Computed values

| compound | symmetry | theory | result |
|---|---|---|---|
| (NH4)2Pd(C2O4)2·2H2O | P21/c | r2SCAN+rVV10 | hole mass (along c) 5.7 m_e; hole mass (along b) 20 m_e |
| Rb2BrF | No. 129 | r2SCAN+rVV10 | hole mass (in the ab plane) 5.4 m_e; hole mass (along c) 6.0 m_e |
| Cs2CuCl3F | No. 71 | r2SCAN+rVV10 | hole mass (along b) 1.1 m_e; hole mass (along a) 4.3 m_e |
| double perovskite Ca2LaRuO6 | - | r2SCAN | hole mass (along b) 5.2 m_e; hole mass (at 23° from the normal to the bc plane) 5.3 m_e; hole mass (at 4° from [10−1]) 11 m_e |
| KAgHoCl5 | No. 15 | r2SCAN+rVV10 | hole mass (along b) 4.9 m_e; hole mass (at 5° from a) 6.1 m_e; hole mass (at 5° from the normal to the ab plane) 7.7 m_e |
| Cs4K2BiP | No. 187 | r2SCAN+rVV10 | hole mass (in the ab plane) 2.4 m_e; hole mass (along c) 2.3 m_e |
| NpH2F4 | No. 10 | r2SCAN+rVV10 | hole mass (along b) 2.8 m_e; hole mass (along a) 9.0 m_e |
| Y2Ga3Al3(BO3)8 | P1 | r2SCAN | hole mass (at 15° from a) 5.8 m_e; hole mass (at 27° from the normal to the ac plane) 9.1 m_e; hole mass (at 10° from [11−1]) 25 m_e |